First-principles data

r2SCAN meta-GGA gives 2H-BaMnO3 [P63/mmc] (remark: other calculations of this phase find no net moment) a magnetic moment of 3.00 μB/formula unit.